Simulation summary

We ran r²SCAN on LaNbS4 [P2/c] and found that its mass density is 4.209 g cm⁻³, its average nearest-neighbour interatomic distance is 2.479 Å, its unit-cell parameter a is 6.447 Å, its unit-cell edge length b is 6.772 Å, its cell length c is 6.691 Å and its cell angle beta (conventional cell) is 103.4 degrees.
We ran r2SCAN+U on Cu7V6O19 [P-1] and found that its mass density is 5.11 g cm⁻³ and its signed distance to the hull of all other phases (positive above) is 0 meV atom⁻¹.
When K3TlNbO3F3 [I4mm] is calculated with r2SCAN+rVV10, the mass density is 4.61 g cm⁻³ and the cohesive energy is 4.79 eV per atom.
When TlSe-type In0.5Ga0.5Te is calculated with r2SCAN+rVV10, the mass density is 6.12 g cm⁻³, the signed distance to the hull of all other phases (positive above) is 79 meV atom⁻¹, the cohesive energy is 3.02 eV per atom and the density of states at the Fermi level is 0.05 per eV per atom.
When InGa4AlAs6 [P3] is calculated with r²SCAN, the mass density is 5.087 g cm⁻³, the average nearest-neighbour interatomic distance is 2.467 Å, the unit-cell parameter a is 7.011 Å, the cell length c is 6.673 Å and the mean bond length at the As site for 4-fold coordination is 2.488 Å.
When BaAg2F4 [Pnma] is calculated with r²SCAN, the mass density is 6.31 g cm⁻³, the signed distance to the hull of all other phases (positive above) is 72 meV atom⁻¹ and the cohesive energy is 4.00 eV per atom.
We ran HSE on Cs3KAuCl3 [P4/mmm] and found that its mass density is 3.575 g cm⁻³, its average nearest-neighbour interatomic distance is 3.495 Å, its unit-cell parameter a is 7.018 Å, its cell length c is 6.989 Å, its mean bond length at the K site for 6-fold coordination is 3.504 Å and its mean bond length at the Cs site for 6-fold coordination is 3.504 Å.
We ran rVV10 on LiS8 [C2/m] and found that its mass density is 2.268 g cm⁻³, its average nearest-neighbour interatomic distance is 1.997 Å, its unit-cell parameter a is 10.36 Å, its unit-cell edge length b is 7.758 Å, its cell length c is 5.235 Å and its cell angle beta (conventional cell) is 113.5 degrees.
When Ag2GaNbO2(AsO4)2 [Pna2_1] is calculated with r2SCAN+rVV10, the mass density is 5.24 g cm⁻³, the signed distance to the hull of all other phases (positive above) is 24 meV atom⁻¹ and the cohesive energy is 4.79 eV per atom.
We ran r2SCAN+rVV10 on Al-Si-La-O-N glass (cation ratio Al:Si:La = 55:30:15, N/(N+O) = 0.26) (remark: a learned potential made the glass) and found that its ρ is 3.65 g cm⁻³.
When Na2Mn3O7 [P-1] is calculated with r²SCAN, the mass density is 3.95 g cm⁻³, the signed distance to the hull of all other phases (positive above) is -62 meV atom⁻¹ and the cohesive energy is 4.70 eV per atom.
When Sn-In-Ga-O glass (cation ratio Sn:In:Ga = 58:24:18) is calculated with r2SCAN+rVV10 (remark: a learned potential made the glass), the ρ is 6.398 g cm⁻³, the modulus of elasticity in tension is 116 GPa, the average cation coordination is 5.61, the average bond distance is 2.067 Å and the ΔE_form is -1.79 eV per atom.
We ran GGA-PBEsol on GeHfO4 [Amm2] and found that its mass density is 3.710 g cm⁻³, its unit-cell parameter a is 9.336 Å, its cell length c is 10.09 Å and its avg. NN distance at the Hf site (4 neighbors) is 1.928 Å.
When Ag2LaRh [Cmcm] is calculated with GGA-PBEsol, the mass density is 9.284 g cm⁻³, the average nearest-neighbour interatomic distance is 2.651 Å, the unit-cell parameter a is 4.472 Å, the unit-cell edge length b is 9.553 Å, the cell length c is 7.662 Å and the avg. NN distance at the Ag site (12 neighbors) is 3.074 Å.
When Ag2HfO3 [R3c] is calculated with r²SCAN, the mass density is 8.18 g cm⁻³, the signed distance to the hull of all other phases (positive above) is 32 meV atom⁻¹ and the cohesive energy is 5.39 eV per atom.
We ran r²SCAN on Sr3Nb2CS4 [P2/m] and found that its mass density is 4.31 g cm⁻³, its signed distance to the hull of all other phases (positive above) is 92 meV atom⁻¹, its cohesive energy is 5.54 eV per atom and its density of states at the Fermi level is 0.17 per eV per atom.
When W4CrFePtCu [P4/nmm] is calculated with r²SCAN, the mass density is 15.68 g cm⁻³, the signed distance to the hull of all other phases (positive above) is 128 meV atom⁻¹, the cohesive energy is 6.19 eV per atom and the density of states at the Fermi level is 0.52 per eV per atom.
When discandium carbide [P-3m1] is calculated with rev-vdW-DF2, the mass density is 3.19 g cm⁻³, the signed distance to the hull of all other phases (positive above) is 38 meV atom⁻¹ and the density of states at the Fermi level is 0.98 per eV per atom.
When Gd2Ir2O7 [Fd-3m] is calculated with r²SCAN, the mass density is 10 g cm⁻³.
We ran HSE on CaSnPb3S5 [Imm2] and found that its mass density is 6.094 g cm⁻³, its average nearest-neighbour interatomic distance is 2.901 Å, its unit-cell parameter a is 4.160 Å, its unit-cell edge length b is 5.894 Å, its cell length c is 20.91 Å and its mean bond length at the Pb site for 6-fold coordination is 2.970 Å.
We ran r2SCAN+rVV10 on BaHgTe2 [Pa-3] and found that its mass density is 6.28 g cm⁻³, its signed distance to the hull of all other phases (positive above) is 46 meV atom⁻¹ and its cohesive energy is 3.09 eV per atom.
When TiRuPtAl [I-4m2] is calculated with r²SCAN, the mass density is 10.73 g cm⁻³, the average nearest-neighbour interatomic distance is 2.664 Å and the mean bond length at the Ru site for 12-fold coordination is 2.750 Å.
When TaBaZrGeOx glass (Ta:Ba:Zr:Ge = 62:15:13:10) is calculated with r2SCAN+rVV10 (remark: a learned potential made the glass), the ρ is 6.90 g cm⁻³.
When amorphous Mg70Zn27Au3 is calculated with r²SCAN (remark: a learned potential made the glass), the ρ is 3.38 g cm⁻³.
When KMnO2 [Cmcm] is calculated with r2SCAN+U, the mass density is 3.04 g cm⁻³ and the signed distance to the hull of all other phases (positive above) is 49 meV atom⁻¹.
We ran r²SCAN on La3Ni26 [P-3m1] and found that its mass density is 8.63 g cm⁻³, its signed distance to the hull of all other phases (positive above) is 48 meV atom⁻¹, its cohesive energy is 4.68 eV per atom and its density of states at the Fermi level is 0.81 per eV per atom.
We ran r²SCAN on Ni7SiAs2 [I4/mmm] and found that its mass density is 8.093 g cm⁻³, its average nearest-neighbour interatomic distance is 2.370 Å, its unit-cell parameter a is 3.582 Å, its cell length c is 18.84 Å and its avg. NN distance at the Si site (12 neighbors) is 2.468 Å.
When As2TeSe2 [P2_1/c] is calculated with r²SCAN, the mass density is 4.88 g cm⁻³, the signed distance to the hull of all other phases (positive above) is -3 meV atom⁻¹ and the cohesive energy is 2.71 eV per atom.
We ran r²SCAN on ordered AuBSe0.5S1.5 [C2] and found that its mass density is 7.33 g cm⁻³.
When Ta2Fe5AlB2 [P4/mbm] is calculated with r²SCAN, the mass density is 10.7 g cm⁻³.
When Sr2NiPd3As4 [P-4m2] is calculated with r²SCAN, the mass density is 7.28 g cm⁻³.
We ran r2SCAN+rVV10 on TaLaHfOx glass (Ta:La:Hf = 59:26:15) (remark: a learned potential made the glass) and found that its ρ is 7.413 g cm⁻³, its modulus of elasticity in tension is 82.3 GPa, its average cation coordination is 6.16, its average bond distance is 2.156 Å and its ΔE_form is -3.33 eV per atom.